Y2BiO2 in I4/mmm | TM | volume per atom: 19.9 A^3/atom
La2Ir2In3 in C2/m, no. 12 | DFT (r2SCAN) | volume-normalised absorption cross-section of a small spherical particle in water over 400–700 nm: 14 μm²/μm³ | volume-normalised absorption cross-section of a small spherical particle in water over 700–1350 nm: 6.1 μm²/μm³
AuCoP in P4/nmm, no. 129 | hybrid DFT (HSE06) | lowest Γ-point phonon frequency excluding acoustic modes (imaginary reported as negative): 50.47 cm-1
ZrTi2NiSi4 in Pm, no. 6, -1.2% biaxial strain in the (001) plane | DFT (LDA) | density of electronic states g(E) within roughly 0.2 eV on either side of the Fermi level: 0.573 states/eV per atom | energy difference ΔE with respect to the unstrained lattice: 2.658 meV/atom | average in-plane normal stress (+ tensile, − compressive): -2.334 GPa
Nb6RhPd in Pm-3, no. 200, (110) facet, top layer a half layer of Nb, then 2 Nb and RhPd | DFT (r2SCAN) | outward relaxation of surface Nb atoms relative to the slab center: -0.29 Å
CuNi2SbO6 in R3, no. 146 | r2SCAN+U | elastic shear modulus: 90.1 GPa | Young's modulus (Y): 234 GPa | Poisson ratio (ν): 0.30 | crystallographic density D_x: 6.44 g/cm³ | incompressibility K: 191 GPa | elastic anisotropy (universal index): 0.03
Hf3TiS8, 2D sheet, +1.5% biaxial strain in its plane | hybrid DFT (HSE06) | calculated band gap E_g: 1.71 eV
TiMoCN in P-3m1, no. 164 | DFT-PBEsol | electron-phonon resistivity at 300 K: 35.9 micro-ohm cm
α-V2O5 in Pmmn | optB88-vdW | calculated band gap E_g: 1.80 eV [observed: band gap = 2.17 eV (n-type, bulk oxide)]
Sc4AuAsSe2 in P2/m | DFT (r2SCAN) | DOS(E_F) (with SOC): 0.56 per eV per atom
BaNiSb in P213, no. 198, (001) facet, 13.6 Å film | HISS | calculated band gap E_g: 0.00 eV
C26H36Br2N4O6 in P-1, no. 2 | hybrid DFT (HSE06) | calculated band gap E_g: 4.06 eV
Y2Ir3CuSi4 in P-4m2 | DFT (r2SCAN) | plasma energy ħω_p: 4.38 eV | rms Fermi velocity ⟨v_F²⟩^(1/2): 5.28 ×10⁵ m/s | bulk resistivity × electron mean free path: 14.4 ×10⁻¹⁶ Ω m² | ħω_p,min: 2.59 eV | ω_p,max: 5.04 eV | resistivity–mean free path product along the best axis: 10.9 ×10⁻¹⁶ Ω m²
Tc3Co in P63/mmc, no. 194 | DFT (r2SCAN) (remark: the magnetic order is undecided) | net spin moment: 0.15 μ_B/atom
RbAgO2 in Pmmm, no. 47 | N12 | lowest Γ-point phonon frequency excluding acoustic modes (imaginary reported as negative): 71.32 cm-1
Cs3Sc3ZrS8 in R-3m, no. 166 | r2SCAN+rVV10 | enthalpy of formation: -2.01 eV atom⁻¹
Hf3Ni7 in P-1, no. 2 | DFT (r2SCAN) | shortest Ni–Ni distance: 2.39 Å | first-neighbor distance r(Hf–Ni): 2.57 Å
double perovskite Cs2NaBiF6 | DFT (r2SCAN) | static dielectric constant κ: 8.7
SrBi4Ti4O15 in Cmc21 | r2SCAN shifted to the HSE06 gap | direct absorption onset at α = 1 μm⁻¹: 4.27 eV | calculated onset energy in excess of the band gap E_g: 0.17 eV | direct absorption onset at α = 10 μm⁻¹: 4.76 eV | α_dir(589 nm): 0.00 per μm | photovoltaic efficiency limit of a 0.5 μm film from direct optical transitions: 0.0 %
PbPrO2Cl in P21/m, no. 11 | DFT (r2SCAN) | electron effective mass along b: 0.55 m0 | effective electron mass at 2° to the ab-plane normal: 1.3 m0 | electron effective mass in a direction tilted 2 degrees from the a axis: 3.7 m0
Ag2SF in Imma, no. 74 | DFT (r2SCAN) | fraction of daylight transmitted by a 10-nm-thick film: 72 % | width of the hyperbolic region: 0.16 eV | average imaginary part of the interband relative permittivity (800–2500 nm): 14
Y2Fe2Rh2IrB4 in Fmmm, no. 69 | DFT (r2SCAN) | V_zz at the Y nucleus: -7.07 ×10²¹ V/m² | η of the EFG at Y: 0.77 | V_zz at the Rh nucleus: 7.32 ×10²¹ V/m² | η of the EFG at Rh: 0.07
Na2MgZn2Se4 in C2/m, no. 12 | DFT (r2SCAN) | electron effective mass: 0.21 m0
uranium digermanide (UGe2) in Cmmm, no. 65 | DFT (r2SCAN) (remark: metallic, and in good metals electrons carry most of the heat) | bulk/shear modulus ratio: 1.44 | longitudinal elastic wave velocity (v_l): 3.96 km s⁻¹ | transverse speed of sound: 2.38 km s⁻¹ | mean sound velocity v_m: 2.63 km s⁻¹ | T_Debye: 283 K | minimum lattice thermal conductivity κ_min: 0.63 W/(m·K)
LiLaPd in P-62m, no. 189 | DFT (r2SCAN) | crystallographic density D_x: 6.194 g/cm³ | mean distance to the closest neighbouring atom: 2.883 Å | lattice constant a: 7.462 Å | cell parameter along the c axis: 4.207 Å | avg. NN distance at the Li site (12 neighbors): 3.136 Å
Heusler Ru2TiGa in Fm-3m, no. 225 | DFT (r2SCAN) | unscreened plasma energy ħω_pl: 4.6 eV | r.m.s. band velocity at the Fermi level: 0.38 ×10⁶ m/s | total DOS at the Fermi level (both spins): 0.78 per eV per atom | electron-phonon coupling strength: 0.49 | transport e-ph coupling strength (λ_tr): 0.48 | λ_tr-weighted median phonon energy: 20 meV
Au5Sn in Cmmm | DFT (r2SCAN) | shortest Au–Au distance: 2.90 Å | first-neighbor distance r(Au–Sn): 2.96 Å
Na2PdSe2 in Cmc21, no. 36 | DFT (r2SCAN) | centroid of the Na-projected phonon DOS: 140 cm-1 | centroid of the Pd-projected phonon DOS: 146 cm-1 | centroid of the Se-projected phonon DOS: 137 cm-1
Ba4Pt in P2/m | r2SCAN+rVV10 | enthalpy of formation: -0.44 eV atom⁻¹
Al4Sb3As in P-43m, no. 215, oxygen at the antimony position, in the growth that favours it most | r2SCAN+rVV10 with HSE06 band edges (remark: further charges may be stable) | defect formation energy of the +1 charge state for E_F at the valence band edge: 2.62 eV | defect formation energy of the 0 charge state for E_F at the valence band edge: 3.33 eV | defect formation energy of the -1 charge state for E_F at the valence band edge: 3.90 eV | defect formation energy of the -2 charge state for E_F at the valence band edge: 6.08 eV
Li2PaTaO6 in P21/c | DFT (r2SCAN) | V_zz at the Li nucleus: 0.21 ×10²¹ V/m² | η of the EFG at Li: 0.65 | absolute value of the nuclear quadrupole coupling constant of lithium: 0.200 MHz | highest nuclear quadrupole resonance frequency of lithium: 0.107 MHz | V_zz at the Pa nucleus: -7.66 ×10²¹ V/m² | η of the EFG at Pa: 0.71
dizirconium silicide (Zr2Si) in I4/mcm, no. 140 | DFT (r2SCAN) | average vacancy-set energy: 3.40 eV